{"compound": "Cu₂Al₃", "space_group": "P-3m1, trigonal", "method": "DFT (PBE)", "volume of the unit cell (5 atoms) [Å³]": 75.00, "volume per atom [Å³]": 15.00}
{"compound": "LaPdSi", "space_group": "P-6m2, hexagonal", "method": "vdW-DF-cx", "remark": "doubtful: it relaxed to a cell whose proportions differ from the given one's by over 8%", "unit cell volume [Å³]": 65.24, "number of atoms in the cell": 3}
{"compound": "Nb₂CN", "space_group": "R-3m, rhombohedral", "method": "r2SCAN meta-GGA", "volume of the unit cell (hexagonal axes, Z = 3) [Å³]": 132.9}
{"compound": "B2 AuMg", "space_group": "Pm-3m, cubic", "method": "DFT (PBEsol)", "cell volume (2 atoms) [Å³]": 34.67}
{"compound": "ordered Ge₀.₈₇₅Si₀.₁₂₅", "space_group": "P-43m, cubic", "method": "r2SCAN+rVV10", "volume of the conventional unit cell [Å³]": 177.8, "number of atoms in the cell": 8}
{"compound": "Sr₂ScO₃H", "space_group": "I4mm, tetragonal", "method": "r2SCAN meta-GGA", "unit-cell volume (14 atoms) [Å³]": 209.9}
{"compound": "Hf₃SnO₈", "space_group": "Immm, orthorhombic", "method": "r2SCAN meta-GGA", "unit-cell volume [Å³]": 299.2, "number of atoms in the cell": 24}
{"compound": "Pd₆Ag₅Zn", "space_group": "Immm, orthorhombic", "method": "r2SCAN meta-GGA", "unit cell volume (24 atoms) [Å³]": 379.2, "volume per atom [Å³]": 15.80}